First-principles data

We ran r2SCAN+rVV10 on InSn₄Te₅ in #71 and found that its conventional cell volume is 625.4 Å³ and its number of atoms in the cell is 20.

When YPt5Te in P4/mmm is calculated with r2SCAN+SOC, the volume of the conventional unit cell (7 atoms) is 128.7 Å³.

When Al₂SbAs in #5 is calculated with r2SCAN+rVV10, the unit cell volume is 824.3 Å³, the number of formula units Z is 8 and the volume per atom is 25.76 Å³.

When AlIn₂Ga₃Sb₆ in #21 is calculated with SevenNet-0 (machine-learned potential), the unit-cell volume (24 atoms) is 617.7 Å³.

We ran DFT-LDA on YSc₂InN₄ in #12 and found that its cell volume is 193.3 Å³ and its number of atoms in the cell is 16.

When LiAgHgBr4 in I-4 is calculated with HSE, the volume of the unit cell is 448.7 Å³, the number of atoms in the cell is 14 and the volume per atom is 32.05 Å³.

When L10 PtFe in #123 is calculated with optB88-vdW (remark: not the ground state), the conventional cell volume is 27.92 Å³ and the number of atoms in the cell is 2.

When BaTh5N6 in C2/m is calculated with r²SCAN, the unit cell volume (24 atoms) is 431.0 Å³.

We ran optB88-vdW on ZrSiO₄ in #164 and found that its unit cell volume (12 atoms) is 277.7 Å³.

When Sr2RuSnO6 in P4/mmm is calculated with SevenNet-l3i5 (machine-learned potential), the volume of the unit cell (Z = 1) is 133.3 Å³.

When zinc-blende GaN in F-43m is calculated with PBEsol+D3(BJ), the unit cell volume (Z = 4) is 93.44 Å³ and the volume per atom is 11.68 Å³.

When Li12TaBi3O16 in R3m is calculated with r²SCAN, the conventional cell volume (hexagonal axes) is 958.8 Å³, the number of atoms in the cell is 96 and the volume per atom is 9.987 Å³.

We ran GGA-PBEsol on Ag₂Cu₂Al in #44 and found that its cell volume is 142.0 Å³ and its number of formula units Z is 2.

We ran r2SCAN+U on NiCrO(PO₄) in #15 and found that its unit cell volume is 341.4 Å³ and its number of formula units Z is 4.

We ran r2SCAN+rVV10 on Nb6V7 in R-3m and found that its unit cell volume (hexagonal axes, 39 atoms) is 608.7 Å³.

When NaNbCl₆ in #4 is calculated with r2SCAN+rVV10, the unit cell volume (Z = 2) is 404.8 Å³ and the volume per atom is 25.30 Å³.

When Ta5W4Al in P4/mmm is calculated with GGA-PBEsol, the volume of the unit cell is 165.1 Å³ and the number of formula units Z is 1.

When Ho₃GaO₆ in #36 is calculated with HSE, the volume of the unit cell (Z = 4) is 519.6 Å³.

When Li6As2O6SeS in R3 is calculated with HISS+SOC, the cell volume (hexagonal axes) is 696.8 Å³, the number of atoms in the cell is 48 and the volume per atom is 14.52 Å³.

When Ag₂AuTlTiO₄ in #111 is calculated with MACE-MPA-0 (machine-learned potential), the unit cell volume (Z = 1) is 192.8 Å³.

We ran GGA-PBE on Si and found that its volume of the conventional unit cell (8 atoms) is 163.4 Å³.

When L12 NiPt3 in Pm-3m is calculated with HSE (remark: doubtful), the unit cell volume is 57.56 Å³ and the number of formula units Z is 1.

When RuSi in #187 is calculated with PET-OMat-S (machine-learned potential), the cell volume (2 atoms) is 27.12 Å³.

We ran r2SCAN+U on PbSb2O6-type CaSb2O6 in P-31m and found that its unit cell volume (Z = 1) is 120.4 Å³.